Within DFT (r2SCAN), Hf [Cmcm, #63] is found to have a single-crystal elastic constant C44 of 59.6 GPa, a single-crystal elastic constant C55 of 66.8 GPa and a single-crystal elastic constant C66 of 38.6 GPa. Within DFT (r2SCAN), Mn3CaP2 [C2/m, #12] is found to have a single-crystal elastic constant C11 of 125 GPa, a single-crystal elastic constant C12 of 30.4 GPa, a single-crystal elastic constant C13 of 27.0 GPa, a single-crystal elastic constant C22 of 133 GPa, a single-crystal elastic constant C23 of 37.8 GPa and a single-crystal elastic constant C33 of 91.9 GPa. Within DFT (r2SCAN), GaInCa2O5 [Cmc21, #36] is found to have a single-crystal elastic constant C44 of 65.6 GPa, a single-crystal elastic constant C55 of 57.1 GPa and a single-crystal elastic constant C66 of 65.2 GPa. Within DFT (r2SCAN), SrLa2Ni4Ga2 [C2/m] is found to have a single-crystal elastic constant C44 of 34.8 GPa, a single-crystal elastic constant C55 of 24.9 GPa, a single-crystal elastic constant C66 of 14.3 GPa, a single-crystal elastic constant C15 of -8.0 GPa, a single-crystal elastic constant C25 of 0.4 GPa and a single-crystal elastic constant C35 of 14.0 GPa. Ga5PtLa3O14 [P321, #150] was studied in DFT (r2SCAN), where its single-crystal elastic constant C11 equals 188 GPa, its single-crystal elastic constant C12 equals 113 GPa, its single-crystal elastic constant C13 equals 110 GPa, its single-crystal elastic constant C33 equals 258 GPa, its single-crystal elastic constant C44 equals 48.2 GPa and its single-crystal elastic constant C14 equals -7.7 GPa. Within DFT (r2SCAN), TiHfB3 [Cmcm, #63] is found to have a single-crystal elastic constant C11 of 402 GPa, a single-crystal elastic constant C12 of 148 GPa, a single-crystal elastic constant C13 of 72.0 GPa, a single-crystal elastic constant C22 of 412 GPa, a single-crystal elastic constant C23 of 88.4 GPa and a single-crystal elastic constant C33 of 568 GPa. Within r²SCAN+rVV10, Sm(NO3)3·6H2O [P-1] is found to have a single-crystal elastic constant C45 of 1.3 GPa, a single-crystal elastic constant C46 of 1.2 GPa and a single-crystal elastic constant C56 of 0.5 GPa. Al4BaAs2O12 [I4/m, #87] was studied in DFT (r2SCAN), where its single-crystal elastic constant C11 equals 245 GPa, its single-crystal elastic constant C12 equals 161 GPa, its single-crystal elastic constant C13 equals 97.2 GPa, its single-crystal elastic constant C33 equals 429 GPa, its single-crystal elastic constant C44 equals 116 GPa and its single-crystal elastic constant C66 equals 97.4 GPa. Within DFT (r2SCAN), InZnLa [P63/mmc, #194] is found to have a single-crystal elastic constant C11 of 135 GPa, a single-crystal elastic constant C12 of 33.0 GPa, a single-crystal elastic constant C13 of 38.6 GPa, a single-crystal elastic constant C33 of 67.8 GPa and a single-crystal elastic constant C44 of 48.4 GPa. Within r²SCAN+rVV10, C12H8Br2CoN4 [P-1] is found to have a single-crystal elastic constant C45 of -0.6 GPa, a single-crystal elastic constant C46 of -0.9 GPa and a single-crystal elastic constant C56 of -0.4 GPa. Within DFT (r2SCAN), HgMgS2 [Cm, #8] is found to have a single-crystal elastic constant C44 of 16.6 GPa, a single-crystal elastic constant C55 of 19.8 GPa, a single-crystal elastic constant C66 of 14.8 GPa, a single-crystal elastic constant C15 of 7.2 GPa, a single-crystal elastic constant C25 of -1.8 GPa and a single-crystal elastic constant C35 of -0.4 GPa. RhCu4Zn5 [P4/mmm] was studied in DFT (r2SCAN), where its single-crystal elastic constant C11 equals 163 GPa, its single-crystal elastic constant C12 equals 136 GPa, its single-crystal elastic constant C13 equals 131 GPa, its single-crystal elastic constant C33 equals 175 GPa, its single-crystal elastic constant C44 equals 96.1 GPa and its single-crystal elastic constant C66 equals 105 GPa. C6H2CaO4S [Pbcm, #57] was studied in r²SCAN+rVV10, where its single-crystal elastic constant C44 equals 6.2 GPa, its single-crystal elastic constant C55 equals 20.0 GPa and its single-crystal elastic constant C66 equals 14.0 GPa. Within r²SCAN+rVV10, C16H14N2OS [P21] is found to have a single-crystal elastic constant C44 of 4.0 GPa, a single-crystal elastic constant C55 of 2.6 GPa, a single-crystal elastic constant C66 of 6.9 GPa, a single-crystal elastic constant C15 of 0.3 GPa, a single-crystal elastic constant C25 of 0.8 GPa and a single-crystal elastic constant C35 of -1.3 GPa. Ag2MgP2S6 [C2/c] was studied in DFT (r2SCAN), where its single-crystal elastic constant C46 equals -0.2 GPa. Within DFT (r2SCAN), SnTh3N3 [C2/m, #12] is found to have a single-crystal elastic constant C46 of 4.9 GPa. Within DFT (r2SCAN), NbTa4Ti2 [P-1, #2] is found to have a single-crystal elastic constant C44 of 46.3 GPa, a single-crystal elastic constant C55 of 46.6 GPa, a single-crystal elastic constant C66 of 43.7 GPa, a single-crystal elastic constant C14 of 2.2 GPa, a single-crystal elastic constant C15 of -2.7 GPa and a single-crystal elastic constant C16 of -10.6 GPa. Within DFT (r2SCAN), MoWTaTi [F-43m, #216] is found to have a single-crystal elastic constant C11 of 305 GPa, a single-crystal elastic constant C12 of 174 GPa and a single-crystal elastic constant C44 of 48.1 GPa. ZnAuLa2Ge2 [Pmm2, #25] was studied in DFT (r2SCAN), where its single-crystal elastic constant C11 equals 122 GPa, its single-crystal elastic constant C12 equals 40.4 GPa, its single-crystal elastic constant C13 equals 40.9 GPa, its single-crystal elastic constant C22 equals 168 GPa, its single-crystal elastic constant C23 equals 64.0 GPa and its single-crystal elastic constant C33 equals 173 GPa. Within DFT (r2SCAN), Fe7Ge [I4/mmm, #139] (remark: elastically unstable) is found to have a single-crystal elastic constant C11 of 173 GPa, a single-crystal elastic constant C12 of 225 GPa, a single-crystal elastic constant C13 of 113 GPa, a single-crystal elastic constant C33 of 252 GPa, a single-crystal elastic constant C44 of 63.1 GPa and a single-crystal elastic constant C66 of 147 GPa. Y3NdS6 [P21/m, #11] was studied in DFT (r2SCAN), where its single-crystal elastic constant C44 equals 37.5 GPa, its single-crystal elastic constant C55 equals 36.1 GPa, its single-crystal elastic constant C66 equals 24.6 GPa, its single-crystal elastic constant C15 equals 0.0 GPa, its single-crystal elastic constant C25 equals -1.2 GPa and its single-crystal elastic constant C35 equals -9.0 GPa. LaAgAl [Imm2] was studied in DFT (r2SCAN), where its single-crystal elastic constant C11 equals 123 GPa, its single-crystal elastic constant C12 equals 39.2 GPa, its single-crystal elastic constant C13 equals 44.2 GPa, its single-crystal elastic constant C22 equals 93.3 GPa, its single-crystal elastic constant C23 equals 47.2 GPa and its single-crystal elastic constant C33 equals 88.7 GPa. Within DFT (r2SCAN), Pd7Cr3 [C2/m, #12] is found to have a single-crystal elastic constant C11 of 253 GPa, a single-crystal elastic constant C12 of 134 GPa, a single-crystal elastic constant C13 of 97.4 GPa, a single-crystal elastic constant C22 of 216 GPa, a single-crystal elastic constant C23 of 135 GPa and a single-crystal elastic constant C33 of 257 GPa. GaInHgTe4 [I-4, #82] was studied in r²SCAN+rVV10, where its single-crystal elastic constant C11 equals 46.4 GPa, its single-crystal elastic constant C12 equals 25.2 GPa, its single-crystal elastic constant C13 equals 24.5 GPa, its single-crystal elastic constant C33 equals 44.8 GPa, its single-crystal elastic constant C44 equals 23.2 GPa and its single-crystal elastic constant C66 equals 25.9 GPa.